At the r²SCAN+rVV10 level, a freestanding sheet of F3 O1 W1 (Cmcm) (1L nanosheet) shows an energy of cleavage of 0.43 J m⁻².
At the r²SCAN+D3(BJ) level, a sheet of NbSnSe4 (C2/m) (2 layers) (remark: doubtful: the cells may differ in a second way, such as a distortion that only some of them made, so their differences needn't come from the stated change) shows an energy of cleavage of 0.35 J m⁻².
According to rVV10, a freestanding sheet of C2 F6 Mg1 O6 S2 (R-3) (thickness of 2 layers) has an energy of cleavage of 0.16 J m⁻².
According to r²SCAN+D3(BJ), a sheet of HfTi2Se6 (P-31m) (1 layer) has an energy of cleavage of 0.39 J m⁻².
At the rev-vdW-DF2 level, a freestanding sheet of H1 Nb1 S2 (R3m) (thickness of 2 layers) shows an energy of cleavage of 0.36 J m⁻².
At the DFT-LDA level, a sheet of TiSbSe4 (C2/m) (2 layers) (remark: doubtful) shows an energy of cleavage of 0.25 J m⁻².
According to PBEsol+D3, a freestanding sheet of rhombohedral InSe (1L nanosheet) has an energy of cleavage of 0.35 J m⁻².
According to r²SCAN+D3(BJ), a sheet of Zr2PS2 (R-3m) (1 layer) has an energy of cleavage of 0.40 J m⁻².